Simulation summary

We ran r2SCAN+rVV10 on body-centered cubic Na(111) on top of hexagonal AlN(0001)A, fit 3 (remark: this method failed a lab check: work of separation) and found that its interface separation energy is 1.35 J/m^2.

We ran r2SCAN+rVV10 on Fm-3m SrO(100) on I4/mmm SrO2(001) and found that its interface separation energy is 1.01 J/m^2, its shortest film–substrate distance is 2.41 angstrom and its dipole-induced potential shift at the interface is -1.00 eV.

When Ta(110) on MoSi-ended Mo3Si(001) (A15 structure) is calculated with r2SCAN+rVV10 (remark: this method failed its lab check), the work of interfacial separation per unit area is 4.84 J/m^2, the work of adhesion (limited to the metal's work of cohesion) is 4.84 J/m^2 and the wetting angle is 46 deg.

When CsCl-type TiTc(110) on top of cubic GaSb(110) is calculated with r2SCAN+rVV10 (remark: this method failed a lab check: work of separation), the interface separation energy is 2.64 J/m^2.

When Pm-3m TiRe(110) on I4/mcm CuAl2(110) is calculated with r2SCAN+rVV10, the interface separation energy is 4.17 J/m^2, the shortest film–substrate distance is 2.57 angstrom and the V_CPD is 0.30 eV.

We ran r2SCAN+rVV10 on Sr-terminated SrHfO3(101) (orthorhombic perovskite structure) with a V(110) overlayer (remark: this method failed a lab check: a work of adhesion's change between two substrates) and found that its work of interfacial separation per unit area is 1.49 J/m^2, its work of adhesion (limited to the metal's work of cohesion) is 1.49 J/m^2 and its wetting angle is 119 deg.

When trigonal MgCl2(0001) on top of hexagonal MoS2(0001) is calculated with r2SCAN+rVV10, the interface separation energy is 0.22 J/m^2, the shortest film–substrate distance is 3.53 angstrom and the dipole-induced potential shift at the interface is -0.05 eV.

We ran r2SCAN+rVV10 on P213 CoSi(110) on Cc Cu2SnS3(010) (remark: this method failed a lab check: work of separation) and found that its interface separation energy is 1.48 J/m^2.

When Pnnm InS(010) on R-3m KPrTe2(0001) is calculated with r2SCAN+rVV10, the interface separation energy is 0.292 J/m^2, the shortest film–substrate distance is 3.25 angstrom and the dipole-induced potential shift at the interface is 2.48 eV.

We ran r2SCAN+rVV10 on monoclinic SrBi2O4(100) on top of orthorhombic Si2CN4(100) and found that its interface separation energy is 0.89 J/m^2, its shortest film–substrate distance is 1.65 angstrom and its dipole-induced potential shift at the interface is -2.52 eV.

When hexagonal Ti2AlC(0001) on top of hexagonal Nb2AlC(0001) is calculated with r2SCAN+rVV10, the interface separation energy is 5.12 J/m^2, the shortest film–substrate distance is 2.96 angstrom and the V_CPD is -0.0269 eV.

We ran r2SCAN+rVV10 on α-Co2Si(100) on top of monoclinic PbTi3O7(101) (remark: this method failed a lab check: work of separation) and found that its interface separation energy is 1.66 J/m^2.

We ran r2SCAN+rVV10 on orthorhombic BaB2Se6(001) on top of orthorhombic Sb2S3(100) and found that its interface separation energy is 0.222 J/m^2, its shortest film–substrate distance is 3.47 angstrom and its dipole-induced potential shift at the interface is -0.0336 eV.

We ran r2SCAN+rVV10 on P63/mmc MoTe2(0001) on P-3m1 Mg3Nb6O11(0001) and found that its interface separation energy is 0.73 J/m^2, its shortest film–substrate distance is 2.92 angstrom and its dipole-induced potential shift at the interface is 0.90 eV.

We ran r2SCAN+rVV10 on trigonal Ti6O(0001) on top of rhombohedral SrSn2As2(0001) and found that its interface separation energy is 1.83 J/m^2, its shortest film–substrate distance is 2.57 angstrom and its V_CPD is 1.15 eV.

When cubic Fe4N(100) on top of monoclinic Gd3BiO3(100) is calculated with r2SCAN+rVV10 (remark: this method failed a lab check: work of separation), the interface separation energy is 1.97 J/m^2.

We ran r2SCAN+rVV10 on hcp Er(0001) on top of trigonal Ni2In3(01-11) and found that its interface separation energy is 2.73 J/m^2, its shortest film–substrate distance is 2.62 angstrom and its V_CPD is -0.89 eV.

When Cmcm ZrSi2(001) on P63/mmc CuScO2(10-10) is calculated with r2SCAN+rVV10 (remark: this method failed a lab check: work of separation), the interface separation energy is 1.25 J/m^2.

When bct In(110) on top of B1 CdO(100), fit 2 is calculated with r2SCAN+rVV10 (remark: this method failed a lab check: work of separation), the interface separation energy is 0.992 J/m^2.

We ran r2SCAN+rVV10 on hexagonal Ru(0001) on top of tetragonal SnO2(110) (remark: this method failed a lab check: work of separation) and found that its interface separation energy is 2.16 J/m^2.

We ran r2SCAN+rVV10 on face-centered cubic Al(111) on top of hexagonal VB2(10-12), fit 4 and found that its interface separation energy is 3.19 J/m^2, its shortest film–substrate distance is 2.14 angstrom and its V_CPD is 0.313 eV.

We ran r2SCAN+rVV10 on hexagonal C(0001) on top of α-Bi2Ti4O11(100) (remark: this method failed a lab check: work of separation) and found that its interface separation energy is 0.194 J/m^2.

We ran r2SCAN+rVV10 on cubic KHgF3(110) on top of rhombohedral RbSmS2(10-14) and found that its interface separation energy is 0.964 J/m^2, its shortest film–substrate distance is 2.17 angstrom and its dipole-induced potential shift at the interface is 0.957 eV.

We ran r2SCAN+rVV10 on Mo-terminated Mo3Si(110) (A15 structure) with a Cu(111) overlayer and found that its work of interfacial separation per unit area is 4.25 J/m^2, its work of adhesion (limited to the metal's work of cohesion) is 3.71 J/m^2, its wetting angle is 0 deg and its interfacial distance is 1.60 angstrom.